Calculated properties

TaMn2Fe6 (R-3, rhombohedral)
functional: r²SCAN+DMFT at 600 K with a fixed double counting
DMFT magnetic-ion character of the band-edge states (lesser of the two edge values, 0 if there is no gap or a broad band defines it): 0.00 %
mean long-time local moment on manganese in dynamical mean-field theory: 2.07 Bohr magnetons

β-W(100)/columbite CaNb2O6(010) interface
functional: r²SCAN+rVV10
remark: this method failed a lab check: work of separation
ideal work of separation (W_sep): 2.32 J m-2